Computed values

K3Bi2TiTe6 (C2/m) by r2SCAN+rVV10 -> unit cell volume (Z = 2) 825.6 Å³
zinc-blende InSb (F-43m) by LAK -> unit-cell volume 301.1 Å³, number of atoms in the cell 8, volume per atom 37.63 Å³
RuSe2 (Pa-3) by PET-OMAD-S (machine-learned potential) -> cell volume V 206.8 Å³, number of atoms in the cell 12, volume per atom 17.24 Å³
NaLiZnTe2 (P3m1) by PET-MAD-S 1.6 (machine-learned potential) -> conventional cell volume 129.9 Å³, number of formula units Z 1, volume per atom 25.97 Å³